## rhombohedral LaGaTe<sub>2</sub> (R-3m)
the study of doping limits (r²SCAN, against HSE06's band edges) results
p-type pinning level E<sub>pin</sub> − E<sub>VBM</sub>: 0.27 eV
n-type doping limit below the CBM: 0.84 eV

## monoclinic Ag<sub>2</sub>MgGeO<sub>4</sub> (Pc)
the study of doping limits (r²SCAN, against HSE06's band edges) results
p-type pinning level E<sub>pin</sub> − E<sub>VBM</sub>: 0.73 eV
n-type doping limit below the CBM: -0.10 eV